Simulation summary

crystal & symmetry & theory & remark & result \\
\hline
trigonal Au$_{2}$Mg$_{2}$P$_{4}$Sr$_{3}$ & #164 & DFT-LDA & - & unit cell volume (Z = 1) 242.2 Å³; volume per atom 22.02 Å³ \\
hexagonal AsLi$_{6}$Sb & #187 & SevenNet-0 (machine-learned potential) & - & unit cell volume 145.6 Å³; number of formula units Z 1 \\
K2PuZrS4 & P2/m & r2SCAN meta-GGA & - & cell volume V 200.2 Å³; number of atoms in the cell 8; volume per atom 25.02 Å³ \\
trigonal ordered Cd$_{0.5}$Zn$_{0.5}$Se & #156 & r2SCAN+rVV10 & - & cell volume V 303.7 Å³; number of atoms in the cell 12 \\
tetragonal Hf$_{3}$Pd$_{2}$Zr & #99 & HSE06 hybrid DFT & - & unit cell volume 117.6 Å³; number of formula units Z 1 \\
Cu2MnAl Heusler alloy & Fm-3m & DFT (PBEsol) & - & unit-cell volume 199.4 Å³; number of formula units Z 4 \\
tetragonal AlKSe$_{2}$ & #122 & r2SCAN meta-GGA & - & volume of the conventional unit cell (16 atoms) 458.6 Å³ \\
monoclinic Br$_{5}$FeLi$_{2}$ & #8 & MACE-MPA-0 (machine-learned potential) & - & unit cell volume (16 atoms) 478.7 Å³ \\
orthorhombic Al$_{2}$SSe$_{3}$Sn$_{2}$ & #42 & PET-OMat-S (machine-learned potential) & - & cell volume 844.2 Å³; number of formula units Z 4; volume per atom 26.38 Å³ \\
tetragonal Cl$_{5}$Na$_{2}$Ni & #107 & HISS & doubtful: it relaxed to a cell whose proportions differ from the given one's by over 8% & cell volume V 455.0 Å³; number of atoms in the cell 16 \\
orthorhombic C$_{2}$GePb$_{3}$ & #44 & MACE-MPA-0 (machine-learned potential) & - & cell volume (Z = 2) 267.9 Å³ \\
Sn4SSeTe2 & R-3m & PET-OMat-S (machine-learned potential) & - & conventional cell volume (hexagonal axes) 706.3 Å³; number of formula units Z 3 \\